orthorhombic CaLaRhGa [Amm2, no. 38] was studied in r2SCAN, where its R(450 nm) equals 51 %, its R(550 nm) equals 55 %, its R(633 nm) equals 54 % and its R(650 nm) equals 53 %.

Within r2SCAN, LaIrSbO [P4/nmm] is found to have a R(450 nm) of 32 %, a R(550 nm) of 42 %, a R(633 nm) of 41 % and a R(650 nm) of 39 %.

Within r2SCAN+rVV10, CsK2Pt3P2 [R-3m] is found to have a R(450 nm) of 29 %, a R(550 nm) of 41 %, a R(633 nm) of 40 % and a R(650 nm) of 41 %.

monoclinic CaAg8Zn2 [C2/m, no. 12] was studied in r2SCAN, where its R(450 nm) equals 76 %, its R(550 nm) equals 77 %, its R(633 nm) equals 76 % and its R(650 nm) equals 76 %.

hexagonal Rb2Mo3As3 [P-6m2, no. 187] was studied in r2SCAN+rVV10, where its R(450 nm) equals 43 %, its R(550 nm) equals 45 %, its R(633 nm) equals 40 % and its R(650 nm) equals 38 %.

Within r2SCAN, Mg6RhBi2 [P-62m] is found to have a R(450 nm) of 45 %, a R(550 nm) of 50 %, a R(633 nm) of 53 % and a R(650 nm) of 53 %.

Within r2SCAN, SrPdPt2 [R-3m] is found to have a R(450 nm) of 55 %, a R(550 nm) of 61 %, a R(633 nm) of 64 % and a R(650 nm) of 64 %.

tetragonal RbNaAl2Si2 [P4mm, no. 99] was studied in r2SCAN, where its R(450 nm) equals 46 %, its R(550 nm) equals 40 %, its R(633 nm) equals 40 % and its R(650 nm) equals 41 %.

monoclinic Zr3InS [C2/m, no. 12] was studied in r2SCAN, where its R(450 nm) equals 45 %, its R(550 nm) equals 50 %, its R(633 nm) equals 51 % and its R(650 nm) equals 51 %.

cubic La7Sb [Fm-3m, no. 225] was studied in r2SCAN, where its R(450 nm) equals 62 %, its R(550 nm) equals 72 %, its R(633 nm) equals 71 % and its R(650 nm) equals 72 %.

Within r2SCAN, rhombohedral CaSc3Rh4 [R-3m, no. 166] is found to have a R(450 nm) of 30 %, a R(550 nm) of 50 %, a R(633 nm) of 60 % and a R(650 nm) of 61 %.

Within r2SCAN, tetragonal Sr2Pd3CuAs4 [P-4m2, no. 115] is found to have a R(450 nm) of 22 %, a R(550 nm) of 49 %, a R(633 nm) of 60 % and a R(650 nm) of 62 %.

tetragonal HfZrCo2 [P4/mmm, no. 123] was studied in r2SCAN, where its R(450 nm) equals 49 %, its R(550 nm) equals 44 %, its R(633 nm) equals 44 % and its R(650 nm) equals 44 %.

Within r2SCAN+rVV10, orthorhombic CuScGeTe3 [Cmcm, no. 63] is found to have a R(450 nm) of 49 %, a R(550 nm) of 51 %, a R(633 nm) of 50 % and a R(650 nm) of 50 %.

Within r2SCAN, Sc3HfPd4 [R-3m] is found to have a R(450 nm) of 21 %, a R(550 nm) of 40 %, a R(633 nm) of 58 % and a R(650 nm) of 60 %.

hexagonal La3IrIn3Sn2 [P-62m, no. 189] was studied in r2SCAN, where its R(450 nm) equals 52 %, its R(550 nm) equals 50 %, its R(633 nm) equals 49 % and its R(650 nm) equals 50 %.